{"formula": "Cs2PbHgF6", "sg": "Fm-3m", "xc": "r²SCAN", "volume of the conventional unit cell (40 atoms) [Å³]": 833.2, "volume per atom [Å³]": 20.83}
{"formula": "I4 In2 Sr1", "sg": "C2/m, monoclinic", "xc": "PBEsol", "volume of the conventional unit cell (Z = 2) [Å³]": 575.0, "volume per atom [Å³]": 41.07}
{"formula": "F1 N1 O1", "sg": "P2_12_12_1, orthorhombic", "xc": "r2SCAN+rVV10", "volume of the conventional unit cell (12 atoms) [Å³]": 160.6, "volume per atom [Å³]": 13.38}
{"formula": "Al1 In1 N4 Zn3", "sg": "P2_1/c, monoclinic", "xc": "r²SCAN", "volume of the conventional unit cell (36 atoms) [Å³]": 415.8}
{"formula": "Ga1 Pt1 Sr1", "sg": "Pnma, orthorhombic", "xc": "r²SCAN", "volume of the conventional unit cell (Z = 4) [Å³]": 262.6, "volume per atom [Å³]": 21.88}
{"formula": "AcRhSi3", "sg": "Cmcm", "xc": "r²SCAN", "volume of the conventional unit cell (Z = 4) [Å³]": 379.8}
{"formula": "MgZn", "sg": "Fd-3m", "xc": "r²SCAN", "volume of the conventional unit cell [Å³]": 275.2, "number of formula units Z": 8}
{"formula": "Hg3 S4 Te2 Zn3", "sg": "Cm, monoclinic", "xc": "PBEsol", "volume of the conventional unit cell [Å³]": 601.8, "number of formula units Z": 2, "volume per atom [Å³]": 25.08}
{"formula": "Cu4 In2 Sc1 Ti1", "sg": "P4/mmm, tetragonal", "xc": "r²SCAN", "volume of the conventional unit cell [Å³]": 123.6, "number of formula units Z": 1, "volume per atom [Å³]": 15.45}
{"formula": "Ge3 Mn1 V12", "sg": "Pmmm, orthorhombic", "xc": "r²SCAN", "volume of the conventional unit cell [Å³]": 210.4, "number of atoms in the cell": 16}
{"formula": "beta-cristobalite SiO2", "sg": "I-42d, tetragonal", "xc": "PBEsol", "volume of the conventional unit cell (12 atoms) [Å³]": 181.9}
{"formula": "B2 Mg1 O4", "sg": "Cmce, orthorhombic", "xc": "r²SCAN", "volume of the conventional unit cell (28 atoms) [Å³]": 219.5}
{"formula": "chalcopyrite GaAlAs2", "xc": "HSEsol", "volume of the conventional unit cell (16 atoms) [Å³]": 358.6}
{"formula": "Co3 Cr1 I8", "sg": "Cc, monoclinic", "xc": "r2SCAN+U+rVV10", "volume of the conventional unit cell (Z = 4) [Å³]": 1525, "volume per atom [Å³]": 31.77}
{"formula": "Hf1 O4 Si1", "sg": "Cmcm, orthorhombic", "xc": "PBE", "volume of the conventional unit cell (24 atoms) [Å³]": 272.9}
{"formula": "Sr2SbF", "sg": "P4/mmm", "xc": "SevenNet-l3i5 (machine-learned potential)", "volume of the conventional unit cell (Z = 1) [Å³]": 119.4}